tetragonal cesium superoxide (#139)
functional: PBE
unit cell volume: 147.0 Å³
number of atoms in the cell: 6